CaMgGe2O6 (space group C2/c), at 600 K by r2SCAN → κL ∥ a (within one 100 nm grain) 1.9 W m-1 K-1, single-grain lattice thermal conductivity κl (b axis, 100 nm grain) 1.6 W m-1 K-1, single-grain lattice thermal conductivity κl (c axis, 100 nm grain) 2.6 W m-1 K-1
WNiRhPt3 (space group Cmcm) by r2SCAN → electric field gradient Vzz at W 8.94 ×10²¹ V/m², electric field gradient Vzz at Ni -2.06 ×10²¹ V/m², electric field gradient asymmetry η at the nickel nucleus 0.23, absolute value of the nuclear quadrupole coupling constant of nickel 8.05 MHz, highest-frequency Ni NQR line 4.06 MHz
CsAgUSe3 (space group Cmcm) by r2SCAN+rVV10 → electric field gradient Vzz at Cs 5.66 ×10²¹ V/m², electric field gradient asymmetry η at the cesium nucleus 0.11, absolute value of the nuclear quadrupole coupling constant of cesium 0.469 MHz, highest-frequency Cs NQR line 0.100 MHz, electric field gradient Vzz at Ag -3.22 ×10²¹ V/m², electric field gradient asymmetry η at the silver nucleus 0.36
SrRuIrB2 (space group I-4m2) by r2SCAN → single-crystal elastic constant C11 273 GPa, single-crystal elastic constant C12 77.8 GPa, single-crystal elastic constant C13 37.7 GPa, single-crystal elastic constant C33 134 GPa, single-crystal elastic constant C44 24.4 GPa, single-crystal elastic constant C66 138 GPa
AgInGa4Te8 (001) surface (space group C2), top layer Te, then AgGa, from the bulk band edges by HSE06 → E_vac − E_CBM 4.95 eV
RbCdPuBr6 (space group P-31c) by r2SCAN+rVV10 → energy above the ground-state hull 53 meV atom⁻¹, cohesive energy Ec 3.27 eV atom⁻¹, density 4.59 g/cm^3, formation energy with SOC -1.612 eV atom⁻¹
Mn3GaVSe8 (space group R3m), neutral Se vacancy (next to 1 Ga and 3 Mn), 26-atom cell by PBEsol+DMFT → highest long-lived on-site d-electron moment in the paramagnetic (PM) phase 3.805 μB, largest unscreened (instantaneous) d-shell local moment 3.938 μB
LiPr2OsO6 (space group P21/c) by r2SCAN → Li RMS displacement per axis at 298 K 0.121 Å, Pr RMS displacement per axis at 298 K 0.075 Å, Os RMS displacement per axis at 298 K 0.060 Å, O RMS displacement per axis at 298 K 0.083 Å